{"formula": "PbSn2F6", "sg": "P1", "xc": "r2SCAN+rVV10", "magnetic moment [μB per formula unit]": 0.00}
{"formula": "potassium sodium manganese iodide KNaMnI₄", "sg": "#82", "xc": "r2SCAN meta-GGA", "magnetic moment per formula unit [μB]": 5.00}
{"formula": "NP-LaPdSn", "xc": "r2SCAN+rVV10", "net magnetic moment [μB per formula unit]": 0.00}
{"formula": "Fe-Co-Ir compound Fe₂Co₅Ir", "sg": "#139", "xc": "r2SCAN meta-GGA", "net magnetic moment [μB per formula unit]": 16.57}
{"formula": "NdBiOS2", "sg": "P4/nmm", "xc": "HSE06+D3", "remark": "4f moments left out", "magnetic moment [μB per formula unit]": 0.00}
{"formula": "zircon terbium orthovanadate", "xc": "r2SCAN meta-GGA", "remark": "4f moments left out", "net magnetic moment [μB per formula unit]": 0.00}
{"formula": "manganese chromium oxide MnCr₂O₈", "sg": "#147", "xc": "r2SCAN+U+rVV10", "net magnetic moment per f.u. [Bohr magnetons]": 3.00}
{"formula": "Nb3N4", "sg": "Fd-3m", "xc": "r2SCAN meta-GGA", "total spin moment [μB per formula unit]": 0.00}
{"formula": "Na-Ba-Bi compound NaBaBi", "sg": "#216", "xc": "DFT (PBE)", "total spin moment [μB per formula unit]": 0.00}
{"formula": "potassium aluminium tetrafluoride (KAlF₄)", "sg": "#63", "xc": "r2SCAN meta-GGA", "magnetic moment [μB per formula unit]": 0.00}
{"formula": "L10 FeNi", "xc": "HSE06 hybrid DFT", "net magnetic moment [μB per formula unit]": 3.60}
{"formula": "HfSeS2", "sg": "Pm", "xc": "r2SCAN+rVV10", "magnetic moment [μB per formula unit]": 0.00}
{"formula": "yttrium magnesium germanide Y₂MgGe₂", "sg": "#127", "xc": "r2SCAN meta-GGA", "net moment [μB/formula unit]": 0.00}
{"formula": "CaF2", "sg": "Fm-3m", "xc": "r2SCAN+rVV10", "magnetic moment [μB per formula unit]": 0.00}
{"formula": "Ba₂Mg₄Mn₂Rh₃Pd₄", "sg": "#8", "xc": "r2SCAN+rVV10", "total spin moment per formula unit [μB]": 0.00}
{"formula": "Zr-Ni-Ga compound Zr₂NiGa₃", "sg": "#8", "xc": "r2SCAN meta-GGA", "net magnetic moment per f.u. [Bohr magnetons]": 0.00}